Computed values

Calculations on InScAlN3 (C2/m) with MACE-MPA-0 (machine-learned potential) yield a unit-cell volume of 264.2 Å³ and a number of formula units Z of 4. Calculations on Hg6SSe4Te (Cm, No. 8) with DFT-PBEsol yield a unit-cell volume (24 atoms) of 701.4 Å³. With HSE06+D3, we obtain for C6H14Fe2N4O4Te2 (P-1, No. 2) a unit-cell volume (32 atoms) of 382.5 Å³ and a volume per atom of 11.95 Å³. With DFT-r2SCAN, we obtain for Ag4GaZn3 (P4/mmm, No. 123) a unit-cell volume of 126.9 Å³ and a number of formula units Z of 1. Calculations on GePtZn (F-43m, No. 216) with DFT-r2SCAN yield a unit-cell volume of 207.4 Å³ and a number of atoms in the cell of 12. With BLYP, we obtain for MgNb2O9Pb3 (P-3m1, No. 164) a unit-cell volume of 209.5 Å³ and a number of formula units Z of 1. Calculations on Cr12O17 (C2, No. 5) with r2SCAN+U yield a unit-cell volume of 580.0 Å³ and a number of formula units Z of 2. With HSEsol, we obtain for Cl6Cs2CuIn (I4/mmm, No. 139) a unit-cell volume of 542.6 Å³ and a number of atoms in the cell of 20. With DFT-PBEsol, we obtain for cubic O8W2Zr (P213, No. 198) a unit-cell volume of 779.7 Å³ and a number of atoms in the cell of 44. Calculations on MoO8VW2 (Cmm2, No. 35) with DFT-r2SCAN yield a unit-cell volume (24 atoms) of 257.0 Å³. Calculations on LaO5W (Cmcm, No. 63) with r2SCAN+rVV10 yield a unit-cell volume of 733.6 Å³ and a number of formula units Z of 8. Calculations on AlTa3 (Cmcm, No. 63) with DFT (LDA) yield a unit-cell volume (Z = 4) of 267.5 Å³. With DFT (LDA), we obtain for Fe3Ta (Pm-3m, No. 221) a unit-cell volume of 46.10 Å³ and a number of atoms in the cell of 4. Calculations on AgF4Li (C2/m, No. 12) with DFT-r2SCAN yield a unit-cell volume (12 atoms) of 147.0 Å³. With PET-OMat-S (machine-learned potential), we obtain for CdS3Zn2 (Cmc21, No. 36) a unit-cell volume of 528.2 Å³ and a number of formula units Z of 4. With DFT-r2SCAN, we obtain for Co5LaP3 (Cmcm, No. 63) a unit-cell volume of 471.2 Å³ and a number of formula units Z of 4. Calculations on Al2CMn3 (P4132, No. 213) with DFT-r2SCAN yield a unit-cell volume (24 atoms) of 281.0 Å³. Calculations on Ga7Pt8RuSn8 (F-43m, No. 216) with DFT-PBEsol yield a unit-cell volume of 1887 Å³, a number of atoms in the cell of 96 and a volume per atom of 19.66 Å³. With HSE06+D3, we obtain for Br2Sn2Te (R-3m, No. 166) a unit-cell volume (hexagonal axes, Z = 3) of 480.3 Å³. With DFT-r2SCAN, we obtain for Hf2O6Ti (Immm, No. 71) a unit-cell volume of 183.3 Å³ and a number of atoms in the cell of 18. Calculations on RbTl3Ga4Se4Te4 (C222) with MACE-MPA-0 (machine-learned potential) yield a unit-cell volume (Z = 2) of 1006 Å³. With DFT-r2SCAN, we obtain for BBa2InSe5 (Pmc21, No. 26) a unit-cell volume of 539.6 Å³ and a number of atoms in the cell of 18. Calculations on As2Ca2HgZn (Cm, No. 8) with DFT-HSE06 yield a unit-cell volume (12 atoms) of 294.3 Å³. With DFT-r2SCAN, we obtain for Ba2Pt8Ag2Zn7 (C2/m) a unit-cell volume (Z = 2) of 670.3 Å³.